TiWCo6 in P4/mmm
functional: DFT-r2SCAN
shear elastic modulus: 104 GPa
Young's modulus: 273 GPa

BaPdO3 in P63mc, in the CaPdO3 lattice
functional: TASK
remark: doubtful
hole effective mass (harmonic mean over directions): 3.343 m0

SrLa2Se3 in P-3m1
functional: DFT-PBEsol
lowest zone-centre optic mode frequency (negative when imaginary): 86.61 1/cm
ρph(300 K) in the ab plane: 28.72 micro-ohm cm
phonon resistivity ρph parallel to c at room temperature: 77.72 micro-ohm cm
electron-phonon coupling constant λ: 0.275
electron mean free path at room temperature: 7.572 nm

HgSnBi2 in Fm-3m
functional: DFT-r2SCAN
average volume per atom: 28.9 A^3/atom